| Formula | Symmetry | Method | Absolute value of the nuclear quadrupole coupling constant of calcium [MHz] | Highest zero-field quadrupole resonance frequency of the Ca nuclei [MHz] | Electric field gradient (EFG) Vzz at boron nuclei [×10²¹ V/m²] | Asymmetry parameter of the electric field gradient at B | Absolute value of the nuclear quadrupole coupling constant of boron [MHz] | Highest zero-field quadrupole resonance frequency of the B nuclei [MHz] |
|---|---|---|---|---|---|---|---|---|
| Ba2CaB6O12 | R-3c | r2SCAN meta-GGA | 3.58 | 0.767 | 2.56 | 0.65 | 2.51 | 1.34 |